DFT results

r2SCAN with HSE06 band edges predicts that the K_Cd defect in orthorhombic K2CdO2 (Pbcn) (remark: further charges may be stable) has a 300 K emission peak width (FWHM) for capture of a CBM electron by the 0 charge state of 0.48 eV.

r2SCAN with HSE06 band edges predicts that the V_Ca defect in rhombohedral tricalcium tungstate (Ca3WO6) (R-3) has a 300 K emission peak width (FWHM) for capture of a CBM electron by the -1 charge state of 0.75 eV.

r2SCAN with HSE06 band edges predicts that the Zn_S defect in orthorhombic Sr2ZnS3 (Pnma) (on the 4c site with fractional coordinates (0.01, 0.25, 0.4)) has a 300 K emission peak width (FWHM) for capture of a CBM electron by the +2 charge state of 0.46 eV.

HSE predicts that a vanadium atom occupying an aluminum lattice site in θ-alumina (C2/m) (Wyckoff site 4i, x = 0.34, y = 0, z = 0.18) has a 300 K emission peak width (FWHM) for capture of a CBM electron by the +1 charge state of 0.81 eV.

r2SCAN with HSE06 band edges predicts that Li on Sr's site in Ruddlesden-Popper Sr2SnO4 (I4/mmm) has a 300 K emission peak width (FWHM) for capture of a CBM electron by the 0 charge state of 0.67 eV.

r2SCAN with HSE06 band edges predicts that N on O's site in HfZrO4 (P-1) (site 2i at 0.43 0.17 0.34) (remark: further charges may be stable) has a 300 K emission peak width (FWHM) for capture of a CBM electron by the 0 charge state of 0.67 eV.

r2SCAN+rVV10 with HSE06 band edges gives Ta on Hf's site in HfS2 (P63/mmc) (remark: further charges may be stable) a FWHM at 300 K of the luminescence from hole capture by a centre of charge 0 of 0.31 eV.

r2SCAN with HSE06 band edges gives Cl on S's site in SrS3 (P-421m) (site 4e at 0.18 0.68 0.47) a 300 K emission peak width (FWHM) for capture of a CBM electron by the 0 charge state of 0.42 eV.